Calculated properties

the 2D heterostructure Mo0.75W0.25S2/PtTe2 was studied in HSE06 with r2SCAN's spin-orbit shift, where its theoretical bandgap of PtTe2 equals 0.646 eV and its theoretical bandgap of Mo0.75W0.25S2 equals 2.06 eV. Within DFT (r2SCAN), Er10Ru10C19 [Cm] is found to have a shortest C–C distance of 1.36 Å, a NN Ru–C separation of 2.07 Å and a NN Er–C separation of 2.51 Å. Li3 Se8 U3 V1 [R-3m] was studied in DFT (r2SCAN), where its μ_U equals 2.31 μ_B and its μ_V equals 2.36 μ_B. Cl1 Mo1 S1 [F-43m] was studied in DFT (r2SCAN), where its number of 4d electrons per molybdenum atom in filled states equals 5.1, its occupied Mo 4d band center relative to the valence band maximum equals -2.80 eV, its number of 3p electrons per sulfur atom in filled states equals 4.2, its occupied S 3p band center relative to the valence band maximum equals -3.84 eV, its number of 3p electrons per chlorine atom in filled states equals 5.4 and its occupied Cl 3p band center relative to the valence band maximum equals -4.43 eV. Within PET-OMat-S (machine-learned potential), the (010) surface of Zr6IrCu5 [Cmmm] (20.4 Å film) (remark: doubtful: the cells may differ in a second way, such as a distortion that only some of them made, so their differences needn't come from the stated change) is found to have a γ_surf of 1.46 J m-2. Al4 C2 S1 Se1 [I-4] was studied in rev-vdW-DF2, where its theoretical Eg equals 1.48 eV. chalcopyrite BeSiAs2 [I-42d] was studied in DFT (r2SCAN), where its lattice thermal conductivity along the a axis at room temperature from the Boltzmann transport equation with r2SCAN equals 123.16 W m⁻¹ K⁻¹, its BTE-calculated b-direction phonon thermal conductivity κph at room temperature in r2SCAN equals 123.16 W m⁻¹ K⁻¹, its lattice thermal conductivity along the c axis at room temperature (BTE, r2SCAN) equals 124.72 W m⁻¹ K⁻¹, its phonon mean free path at 50% cumulative lattice thermal conductivity at room temperature (BTE, r2SCAN) equals 383.0 nm, its average lattice thermal conductivity κL at room temperature without isotope scattering (Boltzmann transport equation, r2SCAN) equals 124.88 W m⁻¹ K⁻¹ and its fractional four-phonon contribution to the inverse lifetime of heat-carrying phonons at room temperature from Boltzmann transport theory at the r2SCAN level equals 14.0 %. Within DFT (r2SCAN), a Ni5 Sc3 Sn5 Zr2(100) slab [Imm2] (spin polarisation off) is found to have a γ_surf of 1.60 J m-2. the In0.125Al0.8125Ga0.0625N–GaN heterointerface, (10−10) orientation, at the in-plane lattice constant of GaN was studied in HSE06+SOC, where its electron barrier from In0.125Al0.8125Ga0.0625N into GaN equals -0.448 eV, its theoretical bandgap of In0.125Al0.8125Ga0.0625N equals 4.07 eV and its theoretical bandgap of GaN equals 3.22 eV. Within DFT (r2SCAN), B4 Cr2 Sc1 [Immm] (remark: The state that began with all its spins parallel has moments of quite other sizes, and lies 99 meV per spin above this order in r2SCAN, which is far less than in the model. So its spins don't follow the model, and none of these values can be relied on) is found to have an average chromium spin moment with its induced spin polarisation included of 2.01 μ_B. Within r2SCAN+D3(BJ), a sheet of Pt3 S2 Se6 V1 [Pm] (1L nanosheet) is found to have a theoretical Eg of 0.32 eV. Sb_{Te} in Rb2 Te3 [Pnma] (Wyck. 4c, x/a = 0.38, y/b = 0.25, z/c = 0.17) was studied in r2SCAN+rVV10 with HSE06 band edges, where its ZPL for capture of a valence-band hole (initial charge state -1) equals 0.97 eV, its reorganisation energy λ for hole capture by a centre of charge -1 equals 0.22 eV, its mean phonon energy of the q → q + 1 hole-capture transition with q = -1 equals 12 meV, its Huang–Rhys factor (lower bound) for hole capture in the -1 charge state equals 18.4, its classical barrier ΔEb for non-radiative hole capture in the -1 charge state equals 0.63 eV and its luminescence band maximum for radiative capture of a hole by the defect with charge -1 equals 0.75 eV. C4H14CaN2O7 [P-1] was studied in hybrid DFT (HSE06), where its theoretical Eg equals 6.23 eV. Within DFT (r2SCAN), KLiFe2P2 [P4mm] is found to have a density of states at the Fermi level of 0.097 per eV per atom. Cmcm Sr2Ta2O7(010) on Fd-3m Ge(110) was studied in r2SCAN+rVV10 with HSE06 band edges, where its hole barrier from Sr2Ta2O7 into Ge equals -4.23 eV and its electron barrier from Ge into Sr2Ta2O7 equals -0.55 eV. Within DFT (r2SCAN), Cu1 Gd2 S4 Tl1 [Cmcm] is found to have a convex hull distance ΔE_hull of 0.0 meV per atom, a cohesive energy of 4.89 eV atom⁻¹, a crystallographic density Dx of 6.27 g/cc and a formation energy E_f calculated with spin–orbit coupling (SOC) of -1.637 eV atom⁻¹.